DFT results

compound	space group	system	method	remark	result
MgMnO$_6$Te	#149	-	PBEsol	not the ground state	lattice parameter along the a axis 4.972 Å; c-axis length 4.528 Å; crystal density 5.188 g/cm3; average nearest-neighbor distance 1.926 Å; shortest Mg–neighbor distance in the first coordination shell 2.148 Å; longest Mg–X distance (X = first-shell neighbor) 2.148 Å
C$_8$H$_8$ClIO	#14	-	r2SCAN+rVV10	-	carbon 2p occupation number per atom 2.8; centroid of the occupied C 2p PDOS (E$_{VBM}$ = 0) -4.83 eV; hydrogen 1s occupation number per atom 0.6; centroid of the occupied H 1s PDOS (E$_{VBM}$ = 0) -5.88 eV; oxygen 2p occupation number per atom 4.8; centroid of the occupied O 2p PDOS (E$_{VBM}$ = 0) -4.30 eV
Ti4CdAu	P4/mmm	1 + 1 superlattice	PBEsol	-	formation energy -0.2 eV/atom
GeHf$_4$N$_2$P	#187	-	r²SCAN	-	DOS at the Fermi level (SOC included) 0.24 per eV per atom